Formula, Space group, Functional, Result
Ti-Ir-Cu compound Ti3IrCu2, Cmmm, r²SCAN, plasma energy ħω_p 2.52 eV; RMS Fermi velocity 2.14 ×10⁵ m/s; product of resistivity and mean free path 19.1 ×10⁻¹⁶ Ω m²; lowest free-carrier plasma energy 1.26 eV; maximum plasma frequency 3.35 eV; resistivity–mean free path product along the best axis 12.0 ×10⁻¹⁶ Ω m²
Ca-La-Ag compound Ca2LaAg2, P4/mbm, r²SCAN, plasma energy ħω_p 2.61 eV; RMS Fermi velocity 3.51 ×10⁵ m/s; product of resistivity and mean free path 28.2 ×10⁻¹⁶ Ω m²; lowest free-carrier plasma energy 2.16 eV; maximum plasma frequency 3.35 eV; resistivity–mean free path product along the best axis 18.7 ×10⁻¹⁶ Ω m²
Ni5AlB2, Immm, r²SCAN, plasma energy ħω_p 4.18 eV; RMS Fermi velocity 3.99 ×10⁵ m/s; product of resistivity and mean free path 12.6 ×10⁻¹⁶ Ω m²; lowest free-carrier plasma energy 3.11 eV; maximum plasma frequency 5.15 eV; resistivity–mean free path product along the best axis 9.47 ×10⁻¹⁶ Ω m²
KRh2O4 (potassium rhodium oxide), Pm, r²SCAN, plasma energy ħω_p 1.52 eV; RMS Fermi velocity 1.80 ×10⁵ m/s; product of resistivity and mean free path 41.9 ×10⁻¹⁶ Ω m²; lowest free-carrier plasma energy 0.16 eV; maximum plasma frequency 2.15 eV; resistivity–mean free path product along the best axis 21.7 ×10⁻¹⁶ Ω m²
LaRhN3 (lanthanum rhodium nitride), Cmmm, r²SCAN, plasma energy ħω_p 2.59 eV; RMS Fermi velocity 4.33 ×10⁵ m/s; product of resistivity and mean free path 34.7 ×10⁻¹⁶ Ω m²; lowest free-carrier plasma energy 2.08 eV; maximum plasma frequency 3.34 eV; resistivity–mean free path product along the best axis 25.3 ×10⁻¹⁶ Ω m²
Ca-Ag-Bi compound Ca3AgBi3, C2/m, r2SCAN+rVV10, plasma energy ħω_p 2.01 eV; RMS Fermi velocity 7.27 ×10⁵ m/s; product of resistivity and mean free path 93.5 ×10⁻¹⁶ Ω m²; lowest free-carrier plasma energy 0.94 eV; maximum plasma frequency 2.86 eV; resistivity–mean free path product along the best axis 47.9 ×10⁻¹⁶ Ω m²
RhPdGe (rhodium palladium germanide), F-43m, r²SCAN, plasma energy ħω_p 5.90 eV; RMS Fermi velocity 6.94 ×10⁵ m/s; product of resistivity and mean free path 11.2 ×10⁻¹⁶ Ω m²
calcium disilicide, P4332, r²SCAN, plasma energy ħω_p 1.73 eV; RMS Fermi velocity 2.95 ×10⁵ m/s; product of resistivity and mean free path 56.4 ×10⁻¹⁶ Ω m²
ordered W0.5Mo0.5, Imma, r²SCAN, plasma energy ħω_p 7.43 eV; RMS Fermi velocity 8.59 ×10⁵ m/s; product of resistivity and mean free path 8.11 ×10⁻¹⁶ Ω m²; lowest free-carrier plasma energy 7.31 eV; maximum plasma frequency 7.56 eV; resistivity–mean free path product along the best axis 8.10 ×10⁻¹⁶ Ω m²
Y-Sc-Mg compound YSc6Mg, P-6m2, r²SCAN, plasma energy ħω_p 2.01 eV; RMS Fermi velocity 2.17 ×10⁵ m/s; product of resistivity and mean free path 29.3 ×10⁻¹⁶ Ω m²; lowest free-carrier plasma energy 1.59 eV; maximum plasma frequency 2.66 eV; resistivity–mean free path product along the best axis 18.0 ×10⁻¹⁶ Ω m²
Y5Bi2Sb2, Cmce, r2SCAN+rVV10, plasma energy ħω_p 1.73 eV; RMS Fermi velocity 2.47 ×10⁵ m/s; product of resistivity and mean free path 43.9 ×10⁻¹⁶ Ω m²; lowest free-carrier plasma energy 1.67 eV; maximum plasma frequency 1.82 eV; resistivity–mean free path product along the best axis 38.8 ×10⁻¹⁶ Ω m²
Ca-Pd-Pt-Ga compound CaPdPtGa5, Imm2, r²SCAN, plasma energy ħω_p 5.14 eV; RMS Fermi velocity 8.58 ×10⁵ m/s; product of resistivity and mean free path 16.8 ×10⁻¹⁶ Ω m²; lowest free-carrier plasma energy 4.54 eV; maximum plasma frequency 5.66 eV; resistivity–mean free path product along the best axis 14.1 ×10⁻¹⁶ Ω m²